First-principles data

r2SCAN + spin-orbit coupling run on RbLuMnSe3 (space group Cmcm) finished: magnetic anisotropy constant = 0.13 MJ/m³, magnetic anisotropy energy = 0.13 meV per magnetic atom
PBEsol + spin-orbit coupling run on hexagonal Zr-Pt-Al compound ZrPtAl (space group P6̄2m, No. 189) finished: superconducting temperature at other mu star (0.10) = 3.1 K, superconducting temperature at other mu star (0.16) = 1.4 K